DFT results

When YLuPBiO8 [I-4m2] is calculated with SevenNet-0+D3(BJ) (machine-learned potential), the unit cell volume (24 atoms) is 329.8 Å³ and the volume per atom is 13.74 Å³.

We ran hybrid DFT (HSE06) on Al₂CuAgSe₄ [I4̄] and found that its unit cell volume (Z = 2) is 373.3 Å³.